With DFT (LDA), we obtain for Y4SeS3Te2 [C2] (remark: doubtful: it includes the strain energy of another functional's geometry) an energy of mixing from Y2Se2Te and Y2S2Te in the Immm structure of 4.001 meV/atom.